First-principles data

1. Cl4STl6 (P4/mnc): r²SCAN+rVV10 distance to the convex hull 0.0 meV/atom, cohesion energy 3.04 eV/atom, density 7.34 g/cm^3, formation enthalpy with spin-orbit coupling -0.920 eV/atom; vs measured: Cl4STl6 (phase not stated): formation enthalpy -928.1 kJ/mol (298 K, EMF)
2. stack of two GaS monolayers: r²SCAN+rVV10 normal stiffness per unit area 47.2 GPa/nm, shear stiffness Ks 12.9 GPa/nm, interlayer gap d_gap (nucleus to nucleus) 3.22 angstrom
3. Al3MgNi (Pnma): r2SCAN CIE 1976 lightness 85, a* value 1, color parameter b* 2, CIELAB chroma 2
4. AgCuO4Sr2 (P4/mmm), holes: r²SCAN with spin–orbit coupling (remark: The undoped crystal's own electrons and holes change the coefficient by 10 μV/K or more up to 10²¹ per cm³ at 300 K, up to 10²¹ at 600 K and up to 10²¹ at 900 K, and the second set's often at heavier doping and lower temperature too. Those values hang on the overlap, and on giving electrons and holes the same relaxation time. r2SCAN can close a real gap. HSE06 gives these bands no gap) 300 K Seebeck coefficient when doped to 1e+18 carriers per cubic centimeter 7 μV K⁻¹, 300 K Seebeck coefficient when doped to 1e+19 carriers per cubic centimeter 7 μV K⁻¹, 300 K Seebeck coefficient when doped to 1e+20 carriers per cubic centimeter 6 μV K⁻¹, 300 K Seebeck coefficient when doped to 1e+21 carriers per cubic centimeter 5 μV K⁻¹
5. La2Ru3Sn5 (Ibam): r2SCAN partial DOS of La 5d states at EF per eV and La atom 0.20, partial DOS of La 4f states at EF per eV and La atom 0.036, partial DOS of Ru 4d states at EF per eV and Ru atom 0.31, partial DOS of Sn 5s states at EF per eV and Sn atom 0.012, partial DOS of Sn 5p states at EF per eV and Sn atom 0.12
6. UCu4Al8 (I4/mmm), (101) surface, ending in Al over Cu2Al2 and, on the other side, ending in Al over UCu2Al2: r2SCAN surface energy γ̄ (mean of top and bottom surfaces) 1.36 J m-2, mean surface stress (fxx + fyy)/2 (tension positive) 1.6 N/m
7. IO12P3Pb5 (P63/m): r²SCAN with spin–orbit coupling r2SCAN band gap with spin-orbit coupling 2.16 eV
8. ZnCl2 (Pna21), at 300 K: r²SCAN+rVV10 lattice thermal conductivity 0.93 W m-1 K-1, lattice thermal conductivity κ_pure of isotopically pure material 0.94 W m-1 K-1, κ_lat (grain size 100 nm) 0.80 W m-1 K-1, phononic thermal diffusivity 0.59 mm²/s, volumetric heat capacity at constant volume 1.59 MJ/(m³ K), anharmonic phonon linewidth as a percentage of phonon frequency (weighted by heat capacity) 3.0
9. CuMgO4Rh (Imma): r2SCAN (remark: without LO-TO splitting) top zone-centre optical mode 643 1/cm
10. C2Cr4GaZn (P-6m2): r2SCAN modulus of rigidity 87 GPa, Young's modulus E 214 GPa
11. C15H13N3 (P-1): r²SCAN+rVV10 distance to the convex hull 193 meV/atom, cohesion energy 5.16 eV/atom, density 1.35 g/cm^3
12. C dissolved in Au at 500 K: r2SCAN grain boundary segregation free energy -0.330 eV, segregation energy at the most favorable site -0.518 eV, volume change per solute atom 14.016 Å3
13. Ag3Ga2 (Pnma): r2SCAN spectral extent of optical hyperbolicity 0.00 eV, absorptive part ε2 of the interband dielectric function averaged from 800 to 2500 nm 66
14. CdRb4Sb2 (R-3m): r²SCAN+rVV10 NN Cd–Sb separation 2.65 angstrom, NN Rb–Sb separation 3.64 angstrom
15. HgMgSe2 (Pmn21), at 300 K: r²SCAN+rVV10 lattice thermal conductivity along the a axis within a single 100 nm grain 0.99 W m-1 K-1, b-axis lattice thermal conductivity of a single 100 nm grain 0.36 W m-1 K-1, κL along c in a single 100 nm grain 0.54 W m-1 K-1
16. TeO1.5S0.5 (P41212), random alloy: r2SCAN (remark: The cell didn't keep the structure that is given, since its atoms moved up to 1.8 Å from their sites, so its values are those of a distorted form) average length of the tellurium–oxygen bonds in this structure 1.89 angstrom, average length of the tellurium–sulfur bonds in this structure 2.35 angstrom